Sc<sub>2</sub>OCl<sub>2</sub> (space group C2/m) was studied in r²SCAN+rVV10 shifted to the HSE06 gap, where its calculated onset energy in excess of the band gap E<sub>g</sub> equals 0.04 eV, its direct absorption onset at α = 10 μm⁻¹ equals 1.19 eV, its α<sub>dir</sub>(589 nm) equals 26 per μm and its theoretical maximum power conversion efficiency of a 0.5 μm thick solar cell from direct absorption equals 17.8 %.

V<sub>4</sub>CP<sub>2</sub>N (space group P-3m1) was studied in vdW-DF3-opt2, where its electronic DOS in a window of about ±0.2 eV centered on the Fermi energy equals 0.591 states/eV per atom.

Within r2SCAN, Zr<sub>2</sub>Co<sub>3</sub>Cu<sub>4</sub> (space group Fmmm) is found to have a ρ × λ (worst axis) of 16.7 ×10⁻¹⁶ Ω m² and a transport spin polarization of 0.0 %.

Within HSE06, aluminum substituting for zirconium adjacent to magnesium substituting for hafnium in HZO (space group Pc) (ordered alloy structure) (remark: Al_Zr–Mg_Hf can rearrange into a lower defect) is found to have a metastable trap level E<sub>t</sub> − E<sub>v</sub> (2-/3-) of 1.50 eV and a metastable trap depth E<sub>c</sub> − E<sub>t</sub> (2-/3-) of 4.08 eV.

Within HSE06, LiAuAs2 (space group C2/m) (on the lattice of LiAuP2) is found to have a calculated VBM–CBM gap of 0.66 eV.

Within HSE06, Ti2Co3NiAl10 (space group Amm2) (+0.8% uniaxial strain along [010]) is found to have a calculated VBM–CBM gap of 0.00 eV.

ZnGa<sub>3</sub>Al (space group P-1) was studied in r2SCAN, where its second-order elastic constant C<sub>45</sub> equals -4.8 GPa, its second-order elastic constant C<sub>46</sub> equals -2.7 GPa and its second-order elastic constant C<sub>56</sub> equals 5.2 GPa.

Within r2SCAN, Rh<sub>9</sub>PdPt<sub>2</sub> (space group P4/mmm) is found to have a calculated E<sub>g</sub> (with SOC) of 0.00 eV.

thallium bismuth telluride (space group R-3m) was studied in r²SCAN+rVV10, where its mean vibrational wavenumber of the Tl sublattice equals 43 1/cm, its mean vibrational wavenumber of the Bi sublattice equals 64 1/cm and its mean vibrational wavenumber of the Te sublattice equals 87 1/cm.

Within r2SCAN, MoCrSi<sub>4</sub> (space group C2/m) is found to have a second-order elastic constant C<sub>11</sub> of 516 GPa, a second-order elastic constant C<sub>12</sub> of 96.4 GPa, a second-order elastic constant C<sub>13</sub> of 78.4 GPa, a second-order elastic constant C<sub>22</sub> of 402 GPa, a second-order elastic constant C<sub>23</sub> of 118 GPa and a second-order elastic constant C<sub>33</sub> of 434 GPa.

the In<sub>x</sub>Ga<sub>1−x</sub>P (x = 0.5)–GaAs<sub>1−x</sub>P<sub>x</sub> (x = 0.3125) heterointerface on GaAs(001) was studied in HSE06 + SOC, where its conduction band step from the first layer to the second layer equals -0.011 eV, its valence band step from the second layer to the first layer equals -0.379 eV, its calculated E<sub>g</sub>(first layer) equals 1.940 eV and its calculated E<sub>g</sub>(second layer) equals 1.550 eV.

Barium vacancy diffusion in BaZrWO<sub>6</sub> (space group P-31c) (ion charge: 2, path: the easiest) was studied in r²SCAN on a learned potential's paths, where its activation energy for migration equals 1.92 eV.

Within r²SCAN+rVV10, C14H16N2O6Zn (space group P-1) is found to have an electron effective mass for density of states calculations of 2.1 mₑ, an effective conduction band density of states (300 K) of 7.8e+19 cm⁻³, an energy offset of the second conduction band from the first of 0.07 eV, a m<sub>h</sub>* of 34 mₑ, a density-of-states mass m<sub>d</sub>* for holes of 13 mₑ and an effective density of states for holes at T = 300 K of 1.2e+21 cm⁻³.

V<sub>5</sub>Se<sub>4</sub> (space group I4/m) was studied in HSE06, where its electronic DOS in a window of about ±0.4 eV centered on the Fermi energy equals 0.481 states/eV per atom.

C<sub>14</sub>H<sub>14</sub>BrNO<sub>2</sub> (space group Cc) was studied in r²SCAN+rVV10, where its hole effective mass along the b axis equals 20 mₑ and its hole effective mass at 15° from the a axis equals 20 mₑ.

Within PBEsol, MoRu<sub>2</sub>Ni<sub>2</sub> (space group I4mm) is found to have a C<sub>33</sub> of 363.1 GPa, a C<sub>44</sub> of 181.9 GPa, a VRH Poisson's ratio of 0.310, a polycrystalline longitudinal elastic wave velocity v<sub>l</sub> of 6.354 km s⁻¹, a S-wave velocity of the polycrystalline material of 3.331 km s⁻¹ and a Debye temperature from elastic constants of 476.9 K.